Computed values

Cr4InAuS8 in F-43m, No. 216, neutral chromium self-interstitial, 28-site supercell; LAK (remark: doubtful: the moment doesn't fit the electron count, so bands are partly filled on this k-mesh); net spin magnetization integrated over the cell: 29.2 Bohr magnetons; largest atomic spin magnetic moment: 3.832 Bohr magnetons
MnKCO3F in P-6c2, No. 188, gold substituting for manganese, on 1 of 6 sublattice sites; SCAN+rVV10 (remark: not the ground state); net spin magnetization integrated over the cell: 24 Bohr magnetons; largest atomic spin magnetic moment: 4.568 Bohr magnetons
rhombohedral TaBiBa2O6, tungsten substituting for barium, on 1 of 6 sublattice sites; r²SCAN+D3(BJ); net spin magnetization integrated over the cell: 2 Bohr magnetons; largest atomic spin magnetic moment: 1.110 Bohr magnetons
VO3 in C2/m, Cl substituting for O (site 4 of 6), 1 in 24; r²SCAN+D3(BJ); net spin magnetization integrated over the cell: 5 Bohr magnetons; largest atomic spin magnetic moment: 0.832 Bohr magnetons
ilmenite-type zinc metatitanate, cobalt substituting for zinc, on 1 of 8 sublattice sites; DFT (r2SCAN); net spin magnetization integrated over the cell: 2.998 Bohr magnetons; largest atomic spin magnetic moment: 2.661 Bohr magnetons
strontium orthostannate (Sr2SnO4) in Cmce, No. 64, silver substituting for strontium, on 1 of 8 sublattice sites; vdW-DF; net spin magnetization integrated over the cell: 1 Bohr magnetons; largest atomic spin magnetic moment: 0.314 Bohr magnetons
zinc oxide (ZnO) in F-43m, No. 216, arsenic substituting for oxygen, on 1 of 16 sublattice sites; MVS; net spin magnetization integrated over the cell: 1 Bohr magnetons; largest atomic spin magnetic moment: 0.267 Bohr magnetons
wurtzite cadmium telluride in P63mc, No. 186, tantalum substituting for cadmium, on 1 of 18 sublattice sites; TASK (remark: doubtful: the moment doesn't fit the electron count, so bands are partly filled on this k-mesh); net spin magnetization integrated over the cell: 2.763 Bohr magnetons; largest atomic spin magnetic moment: 1.792 Bohr magnetons
Ag2B2MnO6 in R-3, No. 148, aluminum substituting for boron, on 1 of 8 sublattice sites; DFT (PBEsol); net spin magnetization integrated over the cell: 12 Bohr magnetons; largest atomic spin magnetic moment: 2.755 Bohr magnetons
Zn6MgO7 in Cm, No. 8, neutral missing zinc atom (site 4 of 6), 28-site supercell; DFT (PBEsol) (remark: doubtful: the moment doesn't fit the electron count, so bands are partly filled on this k-mesh); net spin magnetization integrated over the cell: 1.669 Bohr magnetons; largest atomic spin magnetic moment: 0.287 Bohr magnetons
yttrium(III) sulfide (Y2S3) in Pnma, No. 62, arsenic substituting for sulfur (5-fold site), with 8.33% arsenic; DFT (r2SCAN); net spin magnetization integrated over the cell: 1 Bohr magnetons; largest atomic spin magnetic moment: 0.473 Bohr magnetons
P2Se in P21/m, No. 11, antimony substituting for selenium, on 1 of 8 sublattice sites; rev-vdW-DF2 (remark: doubtful: the moment doesn't fit the electron count, so bands are partly filled on this k-mesh); net spin magnetization integrated over the cell: 0.789 Bohr magnetons; largest atomic spin magnetic moment: 0.145 Bohr magnetons
vanadyl molybdate (VMoO5) in P4/n, No. 85, tellurium substituting for molybdenum, on 1 of 4 sublattice sites; hybrid DFT (HSE06); net spin magnetization integrated over the cell: 2 Bohr magnetons; largest atomic spin magnetic moment: 0.464 Bohr magnetons
LiCNS in Pnma, No. 62, neutral carbon antisite on the sulfur site, 32-site supercell; mBEEF; net spin magnetization integrated over the cell: 2.004 Bohr magnetons; largest atomic spin magnetic moment: 0.667 Bohr magnetons
CoNa4O4 in P-1, No. 2, neutral missing sodium atom (site 3 of 4), 36-site supercell; N12 (remark: not the ground state; doubtful: the moment doesn't fit the electron count, so bands are partly filled on this k-mesh); net spin magnetization integrated over the cell: 9.925 Bohr magnetons; largest atomic spin magnetic moment: 2.825 Bohr magnetons
AuK2AsS4 in P21/m, No. 11, neutral sulfur antisite on the gold site, 32-site supercell; DFT (PBEsol); net spin magnetization integrated over the cell: 1 Bohr magnetons; largest atomic spin magnetic moment: 0.237 Bohr magnetons
MoV2HfO10 in Pmn21, No. 31, gallium substituting for hafnium, on 1 of 4 sublattice sites; DFT (r2SCAN); net spin magnetization integrated over the cell: 1 Bohr magnetons; largest atomic spin magnetic moment: 0.419 Bohr magnetons
HgCd5Se6 in R3, No. 146, bismuth substituting for selenium (site 3 of 4), on 1 of 12 sublattice sites; DFT (PBEsol) (remark: doubtful: the moment doesn't fit the electron count, so bands are partly filled on this k-mesh); net spin magnetization integrated over the cell: 0.745 Bohr magnetons; largest atomic spin magnetic moment: 0.189 Bohr magnetons
TaLaCa2N4 in Pmn21, No. 31, neutral missing tantalum atom, 32-site supercell; DFT (r2SCAN); net spin magnetization integrated over the cell: 5 Bohr magnetons; largest atomic spin magnetic moment: 0.813 Bohr magnetons
PdSe6Cl2 in P21/c, No. 14, arsenic substituting for selenium (site 1 of 3), on 1 of 24 sublattice sites; DFT-LDA; net spin magnetization integrated over the cell: 1 Bohr magnetons; largest atomic spin magnetic moment: 0.587 Bohr magnetons
Mg2PN3 in Cmc21, Se substituting for P, 1 in 6; DFT-LDA; net spin magnetization integrated over the cell: 1 Bohr magnetons; largest atomic spin magnetic moment: 0.359 Bohr magnetons
B3P2Sb in P3m1, No. 156, neutral boron antisite on the phosphorus site (site 4 of 4), 48-site supercell; DFT (PBEsol) (remark: doubtful: the moment doesn't fit the electron count, so bands are partly filled on this k-mesh); net spin magnetization integrated over the cell: 0.639 Bohr magnetons; largest atomic spin magnetic moment: 0.074 Bohr magnetons
HgPbO3 in R-3, neutral Hg vacancy, 40-atom cell; DFT (r2SCAN); net spin magnetization integrated over the cell: 2.074 Bohr magnetons; largest atomic spin magnetic moment: 0.173 Bohr magnetons
Mg2FeTaO6 in R3, Cl substituting for O (site 1 of 2), 16.7% Cl; r²SCAN+rVV10 (remark: not the ground state); net spin magnetization integrated over the cell: 4 Bohr magnetons; largest atomic spin magnetic moment: 3.428 Bohr magnetons